At the r2SCAN with HSE06 band edges level, a Ho substitutional on Zn (Ho_Zn) in orthorhombic Ga1 N1 O1 Zn1 [No. 29] (remark: further charges may be stable; 4f levels left out) shows an E(+/0) - E_VBM of 2.65 eV and an E_CBM - E(+/0) of 0.03 eV.
According to PBE0, Ca on Al's site next to interstitial Cu in α-Al2O3 [R-3c] (remark: the host may rearrange around Ca_Al–Cu_i(-2)) has an E(0/2−) - E_VBM of 7.78 eV.